Computed values

NiPdCo (space group Imm2), +0.8% isotropic strain within the (001) plane
functional: PBEsol+DMFT
largest lasting moment of a d shell in the paramagnet: 1.657 μB
largest instantaneous moment of a d shell: 1.893 μB

Sn<sub>2</sub>AuSe (space group R-3m)
functional: r2SCAN+rVV10
width of hyperbolic range: 0.00 eV
mean interband ε2 from 800 to 2500 nm: 41

Ca2Mg(CO3)3 (space group C2), (30-1) surface, another cut
functional: r2SCAN
surface energy: 0.50 J/m2

AlCu<sub>4</sub> (space group P2<sub>1</sub>3)
functional: r2SCAN
phonon energy below which half of the resistivity at 77 K lies: 13 meV

EuCaCl<sub>4</sub> (space group Cmmm)
functional: r2SCAN+rVV10
magnetic moment: 1.17 μB/atom

Y3SnSe2 (space group C2/c)
functional: r2SCAN+rVV10
mean Bader basin volume (Y): 16.5 Å³
mean Bader basin volume (Sn): 40.0 Å³
mean Bader basin volume (Se): 32.8 Å³

AuPd<sub>4</sub>Y (space group F-43m)
functional: r2SCAN
shear modulus: 56.2 GPa
Young's modulus: 150 GPa
Poisson ratio: 0.33
density: 11.3 g/cm³
hydrostatic bulk modulus: 149 GPa
universal anisotropy index: 0.11

AlW<sub>3</sub>V<sub>3</sub> (space group P-1)
functional: r2SCAN
nearest neighbours (V–V): 2.58 Å
nearest neighbours (V–W): 2.60 Å
nearest neighbours (V–Al): 2.65 Å

VFe<sub>3</sub>Zn<sub>2</sub>O<sub>8</sub> (space group C2/m)
functional: r2SCAN+U
elastic constant (C11): 277 GPa
elastic constant (C12): 132 GPa
elastic constant (C13): 128 GPa
elastic constant (C22): 298 GPa
elastic constant (C23): 125 GPa
elastic constant (C33): 319 GPa

Ruddlesden-Popper ZrBa<sub>2</sub>O<sub>4</sub> (space group I4/mmm), mobile electrons
functional: HSE06+SOC
Seebeck coefficient at 900 K (doping 1e+18 per cm³): -620 μV/K
Seebeck coefficient at 900 K (doping 1e+19 per cm³): -421 μV/K
Seebeck coefficient at 900 K (doping 1e+20 per cm³): -225 μV/K
Seebeck coefficient at 900 K (doping 1e+21 per cm³): -78 μV/K

MoW<sub>8</sub> (space group I4/mmm)
functional: r2SCAN
interband ε2 (3 eV): 21
interband ε2 (5 eV): 21

AgRuZr<sub>2</sub> (space group P4/mmm)
functional: r2SCAN
absorption of a small sphere in water (400 to 700 nm): 16 μm²/μm³
absorption of a small sphere in water (700 to 1350 nm): 5.5 μm²/μm³

Cu2CdSnSe2S2 (space group Fmm2), Sb on Sn's site
functional: r2SCAN with HSE06 band edges
unpaired electrons (charge +1): 0.00
unpaired electrons (charge 0): 1

Ge<sub>6</sub>Sb (space group R-3m)
functional: r2SCAN
calculated least direct gap: 0.17 eV

Al<sub>2</sub>GaAs<sub>2</sub>Sb (space group Imm2), +3.6% isotropic strain within the (010) plane
functional: r2SCAN
longest distance from Al to its first shell of neighbours: 2.687 Å
strain normal to the (010) plane: -1.696 %

ordered Mg<sub>0.5</sub>Cd<sub>0.5</sub>Se (space group P-4m2), Li atom occupying a Cd lattice site
functional: r2SCAN+rVV10 with HSE06 band edges
remark: further charges may be stable
transition level above valence band (0/-1): 0.61 eV
transition level below conduction band (0/-1): 1.88 eV

C<sub>22</sub>H<sub>26</sub>CdN<sub>8</sub>O<sub>6</sub> (space group P-1)
functional: r2SCAN+rVV10
elastic constant (C11): 30.8 GPa
elastic constant (C12): 13.2 GPa
elastic constant (C13): 9.0 GPa
elastic constant (C22): 25.1 GPa
elastic constant (C23): 14.4 GPa
elastic constant (C33): 31.5 GPa

HT-copper(I) cyanide, keeping the AgCN lattice
functional: r2SCAN+D3(BJ)
bulk modulus: 6 GPa

RuOCl<sub>2</sub> (space group Immm)
functional: HSE06+D3
formation energy: -0.86 eV/atom

magnesium indium selenide (MgIn<sub>2</sub>Se<sub>4</sub>) (space group R-3m), mobile electrons
functional: r2SCAN+SOC
remark: The undoped crystal's own electrons and holes change the coefficient by 10 μV/K or more up to 10¹⁸ per cm³ at 900 K, and the second set's often at heavier doping and lower temperature too. Those values hang on the gap, and on giving electrons and holes the same relaxation time. r2SCAN usually makes a gap too narrow. HSE06 gives these bands a gap of 1.17 eV
highest power factor over relaxation time (300 K): 1.5 ×10¹⁰ W/(m K² s)
highest power factor over relaxation time (600 K): 4.0 ×10¹⁰ W/(m K² s)
highest power factor over relaxation time (900 K): 7.2 ×10¹⁰ W/(m K² s)

KNa2SbBr6 (space group R3)
functional: r2SCAN shifted to the HSE06 gap+SOC
refractive index at long wavelengths: 1.95
electronic permittivity: 3.80
refractive index at 589 nm: 2.05
birefringence at long wavelengths: 0.006
birefringence at 589 nm: 0.010
Abbe number: 12

SnIn<sub>2</sub>Te<sub>5</sub> (space group P1)
functional: HSE06
lowest optical phonon at the zone centre (negative if imaginary): 29.10 cm⁻¹

Zn<sub>8</sub>N<sub>4</sub>H<sub>3</sub>F (space group C222)
functional: HSE06
density: 5.875 g/cm³
mean distance to the nearest neighbour: 2.011 Å
lattice constant a: 5.726 Å
lattice constant b: 10.33 Å
lattice constant c: 5.743 Å
mean distance from F to its 4 nearest neighbours: 2.160 Å

Pd3Bi2S2 (space group I213), (110) surface, ending in half a plane of Pd over S
functional: r2SCAN
mean surface energy: 0.59 J/m²
mean tensile surface stress averaged over directions: 0.5 N/m